Computed values

When an O dopant on a N site paired with a H interstitial defect in β-N4Si3 is calculated with DFT-HSE06 (remark: the host may rearrange around O_N–H_i(-4); some electrons of O_N–H_i(-4) may be the host's own; O_N–H_i(-4) may not be converged; shallow levels aren't counted), the lowest stable q is -4 e. When LaSc5In6 (Immm) is calculated with DFT-r2SCAN, the volumetric mass density is 6.13 g cm⁻³.